PBE+D3(BJ) run on trigonal zirconium ditelluride (P-3m1), free-standing 2D crystal, 3-layer slab finished: cleavage energy E_cl = 0.61 J/m^2
LDA run on rhombohedral PbBrI (R3m), free-standing 2D crystal, layer count 1 finished: cleavage energy E_cl = 0.14 J/m^2
PBE+D3(BJ) run on rhombohedral WSSe (R3m), free-standing 2D crystal, 2-layer slab finished: cleavage energy E_cl = 0.63 J/m^2
PBE+D3(BJ) run on monoclinic ReW3S6Se2 (Cm), free-standing 2D crystal, layer count 1 finished: cleavage energy E_cl = 0.61 J/m^2
vdW-DF-cx run on trigonal zirconium molybdate (P-3m1), free-standing 2D crystal, 2-layer slab finished: cleavage energy E_cl = 0.52 J/m^2
rev-vdW-DF2 run on orthorhombic boron nitride (Fmm2), free-standing 2D crystal, 3-layer slab finished: cleavage energy E_cl = 0.37 J/m^2
PBE+D3(BJ) run on monoclinic arsenic triselenide (C2/m), free-standing 2D crystal, 2-layer slab finished: cleavage energy E_cl = 0.51 J/m^2
PBE+D3(BJ) run on Sb4Se3Te3 (Pm), sheet, 2 layers finished: cleavage energy E_cl = 0.44 J/m^2